{"formula": "ZrTa5B6", "sg": "C2/m", "xc": "SG4", "V/N [Å³ per atom]": 12.2}
{"formula": "rhombohedral manganese disulfate", "sg": "R3, No. 146", "xc": "r2SCAN+U", "V/N [Å³ per atom]": 12.1}
{"formula": "cubic Zn₄SSe₃", "sg": "P4̄3m, No. 215", "case": "under an applied pressure of 2 GPa", "xc": "AM05", "V/N [Å³ per atom]": 21.7}
{"formula": "monoclinic VBaFrSe₄", "sg": "P2₁/m, No. 11", "xc": "r2SCAN+rVV10", "V/N [Å³ per atom]": 33.3}
{"formula": "monoclinic AuPtPdLa₂", "sg": "P2₁/m, No. 11", "xc": "r²SCAN", "V/N [Å³ per atom]": 24.1}
{"formula": "SrYMg2Au4", "sg": "R-3m", "xc": "r²SCAN", "V/N [Å³ per atom]": 22.8}
{"formula": "rhombohedral C₄F₆", "sg": "R3̄m, No. 166", "xc": "LDA", "V/N [Å³ per atom]": 12.1}
{"formula": "tetragonal AgNb₂", "sg": "I4/mcm, No. 140", "xc": "PET-OMat-S (machine-learned potential)", "V/N [Å³ per atom]": 18.6}
{"formula": "TaNb5As2P4", "sg": "Imm2", "case": "-2% biaxial strain in the (001) plane", "xc": "r²SCAN", "V/N [Å³ per atom]": 16.1}
{"formula": "Ca2Ag5Ga5", "sg": "Pmmm", "xc": "r²SCAN", "V/N [Å³ per atom]": 19.3}
{"formula": "tetragonal In₉Y₂La", "sg": "P4/mmm, No. 123", "xc": "r²SCAN", "V/N [Å³ per atom]": 25.4}
{"formula": "LiPtIn2", "sg": "Fm-3m", "xc": "r2SCAN+rVV10", "V/N [Å³ per atom]": 17.3}
{"formula": "orthorhombic MoMnAs₂", "sg": "Pmn2₁, No. 31", "case": "parallel (FM) spin order", "xc": "r²SCAN", "V/N [Å³ per atom]": 16.1}
{"formula": "monoclinic InTl₂Fr", "sg": "P2₁/m, No. 11", "xc": "r²SCAN", "V/N [Å³ per atom]": 38.5}
{"formula": "Zr2SiO6", "sg": "P2/c", "xc": "r²SCAN", "V/N [Å³ per atom]": 12.0}
{"formula": "orthorhombic Hg₂CdSTe₂", "sg": "Imm2, No. 44", "xc": "r²SCAN", "V/N [Å³ per atom]": 32.0}